First-principles data

Ca3Ta2O8 (R-3m)
functional: r2SCAN
ρ: 5.391 g/cm³
average distance from each atom to its closest neighbor: 1.946 Å
lattice parameter a: 5.899 Å
unit-cell parameter c: 18.71 Å
mean interatomic distance between calcium and its 4 nearest neighbouring atoms: 2.347 Å

Sr2Cu2ZnO2S2 (I4/mmm), (103) surface, ending in ZnO over Sr, from the bulk band edges
functional: r2SCAN
surface ionization potential (IP): 3.66 eV

BiSrO2Br (Cmcm), oxygen antisite on the bromine site (O_{Br})
functional: r2SCAN with HSE06 band edges
number of unpaired electrons per defect of charge +1: 0.00
number of unpaired electrons per defect of charge 0: 1
number of unpaired electrons per defect of charge -1: 0.00

Hf2GeC (P63/mmc)
functional: HSE06
calculated E_gap: 0.00 eV